Simulation summary

K3InP2 (Ibam) by r2SCAN+rVV10 shifted to the HSE06 gap => theoretical onset above band gap 0.16 eV, onset of direct absorption at 10 per μm 2.46 eV, direct absorption at 589 nm 5.3 per μm, efficiency of an ideal solar cell 0.5 μm thick by direct absorption 25.1 %